Computed values

- Na2LiGaAs2 (Cmce, orthorhombic): r2SCAN meta-GGA C_v(50 K) 42.0 J/(mol K), C_v(100 K) 92.4 J/(mol K), C_v(200 K) 128.4 J/(mol K), C_v(298 K) 139.2 J/(mol K), C_v(600 K) 147.0 J/(mol K), C_v(1000 K) 148.8 J/(mol K)
- hydrated lime (Ca(OH)2) (C2/c, monoclinic): r2SCAN meta-GGA vibrational contribution to the entropy at 50 K 3.5 J/(mol K), vibrational contribution to the entropy at 100 K 17.0 J/(mol K), vibrational contribution to the entropy at 200 K 50.5 J/(mol K), vibrational contribution to the entropy at 298 K 79.5 J/(mol K), vibrational contribution to the entropy at 600 K 143.5 J/(mol K), vibrational contribution to the entropy at 1000 K 196.0 J/(mol K) [expt.: Ca(OH)2 (CdI2 type, P-3m1): standard entropy 19.93 cal/(mol K) (298 K)]
- ZrIrIn5 (P4/mmm, tetragonal): r2SCAN meta-GGA ΔE_hull 34 meV per atom, cohesive energy per atom 3.86 eV/atom, density of states at the Fermi energy 0.42 per eV per atom, unenhanced Sommerfeld coefficient γ 6.93 mJ/(mol K²), mass per unit volume 9.32 g/cc, DFT+SOC formation energy -0.314 eV/atom
- LaZrSb (I4/mmm, tetragonal): r²SCAN+rVV10 ΔE_hull 51 meV per atom, cohesive energy per atom 5.30 eV/atom, density of states at the Fermi energy 0.76 per eV per atom, unenhanced Sommerfeld coefficient γ 5.37 mJ/(mol K²), mass per unit volume 6.97 g/cc, DFT+SOC formation energy -0.963 eV/atom